Computed values

| Crystal | Symmetry | Method | Result |
|---|---|---|---|
| La<sub>2</sub>C<sub>2</sub>I | P-1, triclinic | DFT-r2SCAN | signed spin polarisation of the current (majority +, minority −) 0.0 %; lowest Drude plasma frequency in any crystal direction 0.31 eV; highest Drude plasma frequency along any direction 4.43 eV; bulk resistivity times mean free path, ρ<sub>0λ</sub> 25.5 10⁻¹⁶ Ω m²; best-axis ρλ product 14.2 10⁻¹⁶ Ω m²; root-mean-square Fermi speed ⟨v_F²⟩^(1/2) 4.82 10⁵ m/s |
| Pr<sub>2</sub>Rh<sub>3</sub>Ge | R-3m, rhombohedral | r2SCAN+rVV10 | signed spin polarisation of the current (majority +, minority −) 0.0 %; root-mean-square Fermi speed ⟨v_F²⟩^(1/2) 5.35 10⁵ m/s; lowest Drude plasma frequency in any crystal direction 3.96 eV; bulk resistivity times mean free path, ρ<sub>0λ</sub> 13.2 10⁻¹⁶ Ω m²; best-axis ρλ product 9.3 10⁻¹⁶ Ω m²; resistivity–mean free path product along the least favorable axis 16.6 10⁻¹⁶ Ω m² |
| LiCaPb | P-6m2, hexagonal | DFT-r2SCAN | signed spin polarisation of the current (majority +, minority −) 0.0 % |
| LaAuGe | P6<sub>3</sub>mc, hexagonal | r2SCAN+rVV10 | signed spin polarisation of the current (majority +, minority −) 0.0 %; root-mean-square Fermi speed ⟨v_F²⟩^(1/2) 3.17 10⁵ m/s; lowest Drude plasma frequency in any crystal direction 0.88 eV; bulk resistivity times mean free path, ρ<sub>0λ</sub> 94.9 10⁻¹⁶ Ω m²; best-axis ρλ product 75.4 10⁻¹⁶ Ω m²; resistivity–mean free path product along the least favorable axis 197.2 10⁻¹⁶ Ω m² |
| Sr<sub>3</sub>SnGeN<sub>2</sub> | P2<sub>1</sub>/m, monoclinic | DFT-PBEsol | signed spin polarisation of the current (majority +, minority −) 0.0 %; plasma frequency ratio (largest/intermediate) 6.0 |
| CaYSe<sub>4</sub> | P4mm, tetragonal | DFT-r2SCAN | signed spin polarisation of the current (majority +, minority −) 0.0 %; lowest Drude plasma frequency in any crystal direction 1.41 eV; highest Drude plasma frequency along any direction 5.82 eV; bulk resistivity times mean free path, ρ<sub>0λ</sub> 20.0 10⁻¹⁶ Ω m²; best-axis ρλ product 14.7 10⁻¹⁶ Ω m²; resistivity–mean free path product along the least favorable axis 75.6 10⁻¹⁶ Ω m² |
| Ti<sub>3</sub>Mo<sub>2</sub>Si<sub>3</sub>C | P6<sub>3</sub>/mcm, hexagonal | DFT-r2SCAN | signed spin polarisation of the current (majority +, minority −) 0.0 % |
| K<sub>2</sub>Mo<sub>3</sub>As<sub>3</sub> | P-6m2, hexagonal | r2SCAN+rVV10 | signed spin polarisation of the current (majority +, minority −) 0.0 %; root-mean-square Fermi speed ⟨v_F²⟩^(1/2) 2.74 10⁵ m/s; lowest Drude plasma frequency in any crystal direction 0.71 eV; bulk resistivity times mean free path, ρ<sub>0λ</sub> 59.7 10⁻¹⁶ Ω m²; best-axis ρλ product 25.8 10⁻¹⁶ Ω m²; resistivity–mean free path product along the least favorable axis 173.9 10⁻¹⁶ Ω m² |
| Li<sub>7</sub>Pb<sub>5</sub> | P4/mmm, tetragonal | DFT-r2SCAN | signed spin polarisation of the current (majority +, minority −) 0.0 %; lowest Drude plasma frequency in any crystal direction 3.53 eV; highest Drude plasma frequency along any direction 8.16 eV; bulk resistivity times mean free path, ρ<sub>0λ</sub> 12.6 10⁻¹⁶ Ω m²; best-axis ρλ product 9.7 10⁻¹⁶ Ω m²; resistivity–mean free path product along the least favorable axis 30.9 10⁻¹⁶ Ω m² |
| SrNiGe<sub>2</sub> | Cmcm, orthorhombic | r2SCAN+rVV10 | signed spin polarisation of the current (majority +, minority −) 0.0 %; root-mean-square Fermi speed ⟨v_F²⟩^(1/2) 5.46 10⁵ m/s; lowest Drude plasma frequency in any crystal direction 3.23 eV; bulk resistivity times mean free path, ρ<sub>0λ</sub> 13.9 10⁻¹⁶ Ω m²; best-axis ρλ product 9.8 10⁻¹⁶ Ω m²; resistivity–mean free path product along the least favorable axis 24.7 10⁻¹⁶ Ω m² |
| Lu<sub>2</sub>Rh<sub>2</sub>Pb | Cmmm, orthorhombic | DFT-PBEsol | signed spin polarisation of the current (majority +, minority −) 0.0 %; plasma frequency spread Δω<sub>p</sub> (max − min) 0.84 eV |
| Sr<sub>3</sub>Al<sub>2</sub>Ge<sub>2</sub> | Immm, orthorhombic | DFT-r2SCAN | signed spin polarisation of the current (majority +, minority −) 0.0 %; lowest Drude plasma frequency in any crystal direction 0.72 eV; highest Drude plasma frequency along any direction 2.95 eV; bulk resistivity times mean free path, ρ<sub>0λ</sub> 44.3 10⁻¹⁶ Ω m²; best-axis ρλ product 25.3 10⁻¹⁶ Ω m²; resistivity–mean free path product along the least favorable axis 462.2 10⁻¹⁶ Ω m² |
| Ni3Ti-type HfPt<sub>3</sub> | - | DFT-r2SCAN | signed spin polarisation of the current (majority +, minority −) 0.0 %; lowest Drude plasma frequency in any crystal direction 1.86 eV; highest Drude plasma frequency along any direction 2.43 eV; bulk resistivity times mean free path, ρ<sub>0λ</sub> 70.7 10⁻¹⁶ Ω m²; best-axis ρλ product 47.2 10⁻¹⁶ Ω m²; resistivity–mean free path product along the least favorable axis 94.0 10⁻¹⁶ Ω m² |
| Tc<sub>2</sub>FeGe | Fm-3m, cubic | DFT-r2SCAN | signed spin polarisation of the current (majority +, minority −) 0.0 %; lowest Drude plasma frequency in any crystal direction 4.51 eV; highest Drude plasma frequency along any direction 4.51 eV; bulk resistivity times mean free path, ρ<sub>0λ</sub> 10.6 10⁻¹⁶ Ω m²; best-axis ρλ product 10.6 10⁻¹⁶ Ω m²; resistivity–mean free path product along the least favorable axis 10.6 10⁻¹⁶ Ω m² |
| NdPt3Be2 | P6/mmm | r2SCAN+rVV10 | signed spin polarisation of the current (majority +, minority −) 0.0 %; root-mean-square Fermi speed ⟨v_F²⟩^(1/2) 8.16 10⁵ m/s; lowest Drude plasma frequency in any crystal direction 4.03 eV; bulk resistivity times mean free path, ρ<sub>0λ</sub> 14.1 10⁻¹⁶ Ω m²; best-axis ρλ product 8.4 10⁻¹⁶ Ω m²; resistivity–mean free path product along the least favorable axis 21.4 10⁻¹⁶ Ω m² |
| Y<sub>2</sub>Tl<sub>2</sub>N | P-3m1, trigonal | r2SCAN+rVV10 | signed spin polarisation of the current (majority +, minority −) 0.0 %; root-mean-square Fermi speed ⟨v_F²⟩^(1/2) 6.33 10⁵ m/s; lowest Drude plasma frequency in any crystal direction 2.32 eV; bulk resistivity times mean free path, ρ<sub>0λ</sub> 20.4 10⁻¹⁶ Ω m²; best-axis ρλ product 15.9 10⁻¹⁶ Ω m²; resistivity–mean free path product along the least favorable axis 48.2 10⁻¹⁶ Ω m² |
| Mo<sub>2</sub>Ni<sub>3</sub>Ga<sub>8</sub> | I-43d, cubic | DFT-r2SCAN | signed spin polarisation of the current (majority +, minority −) 0.0 %; lowest Drude plasma frequency in any crystal direction 0.91 eV; highest Drude plasma frequency along any direction 0.91 eV; bulk resistivity times mean free path, ρ<sub>0λ</sub> 113.3 10⁻¹⁶ Ω m²; best-axis ρλ product 113.3 10⁻¹⁶ Ω m²; resistivity–mean free path product along the least favorable axis 113.3 10⁻¹⁶ Ω m² |
| TiMo<sub>5</sub>P<sub>2</sub> | I222, orthorhombic | DFT-r2SCAN | signed spin polarisation of the current (majority +, minority −) 0.0 %; lowest Drude plasma frequency in any crystal direction 1.96 eV; highest Drude plasma frequency along any direction 2.70 eV; bulk resistivity times mean free path, ρ<sub>0λ</sub> 21.7 10⁻¹⁶ Ω m²; best-axis ρλ product 17.2 10⁻¹⁶ Ω m²; resistivity–mean free path product along the least favorable axis 31.1 10⁻¹⁶ Ω m² |
| LiSc<sub>3</sub>C<sub>4</sub> | Immm, orthorhombic | DFT-r2SCAN | signed spin polarisation of the current (majority +, minority −) 0.0 % |
| MgHfH<sub>4</sub> | R-3m, rhombohedral | DFT-r2SCAN | signed spin polarisation of the current (majority +, minority −) 0.0 % |
| A15 Nb<sub>3</sub>Sb | - | DFT-r2SCAN | signed spin polarisation of the current (majority +, minority −) 0.0 %; lowest Drude plasma frequency in any crystal direction 2.35 eV; highest Drude plasma frequency along any direction 2.35 eV; bulk resistivity times mean free path, ρ<sub>0λ</sub> 32.5 10⁻¹⁶ Ω m²; best-axis ρλ product 32.5 10⁻¹⁶ Ω m²; resistivity–mean free path product along the least favorable axis 32.5 10⁻¹⁶ Ω m² |
| Hf2SeBr5 | Cm | DFT-r2SCAN | signed spin polarisation of the current (majority +, minority −) 0.0 %; lowest Drude plasma frequency in any crystal direction 0.04 eV; largest principal component of the r2SCAN plasma frequency tensor 3.40 eV; bulk resistivity times mean free path, ρ<sub>0λ</sub> 61.2 10⁻¹⁶ Ω m²; best-axis ρλ product 20.4 10⁻¹⁶ Ω m²; root-mean-square Fermi speed ⟨v_F²⟩^(1/2) 4.69 10⁵ m/s |
| NiBi<sub>6</sub>Br | Cm, monoclinic | r2SCAN+rVV10 | signed spin polarisation of the current (majority +, minority −) 0.0 %; root-mean-square Fermi speed ⟨v_F²⟩^(1/2) 4.54 10⁵ m/s; lowest Drude plasma frequency in any crystal direction 0.92 eV; bulk resistivity times mean free path, ρ<sub>0λ</sub> 46.0 10⁻¹⁶ Ω m²; best-axis ρλ product 18.2 10⁻¹⁶ Ω m²; resistivity–mean free path product along the least favorable axis 234.7 10⁻¹⁶ Ω m² |
| Zr<sub>2</sub>P<sub>3</sub>S | P4mm, tetragonal | r2SCAN+rVV10 | signed spin polarisation of the current (majority +, minority −) 0.0 %; root-mean-square Fermi speed ⟨v_F²⟩^(1/2) 9.27 10⁵ m/s; lowest Drude plasma frequency in any crystal direction 1.14 eV; bulk resistivity times mean free path, ρ<sub>0λ</sub> 20.2 10⁻¹⁶ Ω m²; best-axis ρλ product 13.9 10⁻¹⁶ Ω m²; resistivity–mean free path product along the least favorable axis 252.4 10⁻¹⁶ Ω m² |